First-principles data

SnNb [P213], (110) face by r2SCAN meta-GGA (remark: on (110), with the saddle 0.45 eV below the gas) -> energy barrier for dissociating gaseous NH3 on the surface (r²SCAN) 0.00 eV